First-principles data

Within r²SCAN, ordered Na0.25Li0.75I (Pmn21, orthorhombic) is found to have a formation energy of -1.4 eV/atom.